Compound; Space group; Functional; Result; lab value
Hf4IrRu3; I4/mmm, no. 139; DFT-r2SCAN; "μ0M 0.029 T; DOS spin polarization at EF 15 %"; -
CdO; P63/mmc; DFT-r2SCAN; bulk elastic modulus 120 GPa; CdO (Fm-3m): bulk modulus 140 GPa
Cu2Ge3Y2; Cmcm, no. 63; DFT-r2SCAN; mean atomic volume 18.2 Å3/atom; -
Ge3PbSe2Te2; Fmm2, no. 42; DFT-PBEsol; calculated min. direct gap 0.205 eV; -